First-principles data

Calculations on La3O14YZr4 (R-3m) with r2SCAN shifted to the HSE06 gap yield a refractive index extrapolated to infinite wavelength of 2.03, an electronic dielectric constant of 4.11, a refractive index at 589 nm of 2.06, a Δn (long-wavelength limit) of 0.000, a birefringence Δn at 589 nm of 0.000 and an Abbe number Vd of 40. With r2SCAN shifted to the HSE06 gap, we obtain for K2NO2P (Cmcm) a refractive index extrapolated to infinite wavelength of 1.63, an electronic dielectric constant of 2.66, a refractive index at 589 nm of 1.65, a Δn (long-wavelength limit) of 0.063, a birefringence Δn at 589 nm of 0.069 and an Abbe number Vd of 55. With r2SCAN+U shifted to the HSE06 gap, we obtain for CaF9Ni2Tl3 (P-3m1) a refractive index extrapolated to infinite wavelength of 1.79, an electronic dielectric constant of 3.20, a refractive index at 589 nm of 1.82, a Δn (long-wavelength limit) of 0.001, a birefringence Δn at 589 nm of 0.001 and an Abbe number Vd of 36. With r2SCAN shifted to the HSE06 gap, we obtain for CdC7H2O6·3H2O (P1) a refractive index extrapolated to infinite wavelength of 1.71, an electronic dielectric constant of 2.92, a refractive index at 589 nm of 1.75, a Δn (long-wavelength limit) of 0.401, a birefringence Δn at 589 nm of 0.450 and an Abbe number Vd of 25. With r2SCAN shifted to the HSE06 gap, we obtain for BrF6PPb (P1) a refractive index extrapolated to infinite wavelength of 1.73, an electronic dielectric constant of 3.00, a refractive index at 589 nm of 1.78, a Δn (long-wavelength limit) of 0.243, a birefringence Δn at 589 nm of 0.290 and an Abbe number Vd of 22. With r2SCAN+rVV10 shifted to the HSE06 gap, we obtain for AsBa2BiCa2O (I4mm) a refractive index extrapolated to infinite wavelength of 2.86, an electronic dielectric constant of 8.19, a refractive index at 589 nm of 3.13, a Δn (long-wavelength limit) of 0.223, a birefringence Δn at 589 nm of 0.067 and a direct absorption onset at α = 1 μm⁻¹ of 0.91 eV. Calculations on Ba2Ge2Se5 (Pnma) with r2SCAN+rVV10 shifted to the HSE06 gap yield a refractive index extrapolated to infinite wavelength of 2.59, an electronic dielectric constant of 6.73, a refractive index at 589 nm of 3.09, a Δn (long-wavelength limit) of 0.043, a birefringence Δn at 589 nm of 0.340 and a direct absorption onset at α = 1 μm⁻¹ of 2.08 eV. Calculations on CeK2LaO4 (P2/m) with r2SCAN+U shifted to the HSE06 gap yield a refractive index extrapolated to infinite wavelength of 1.83, an electronic dielectric constant of 3.35, a refractive index at 589 nm of 1.87, a Δn (long-wavelength limit) of 0.092, a birefringence Δn at 589 nm of 0.101 and an Abbe number Vd of 26.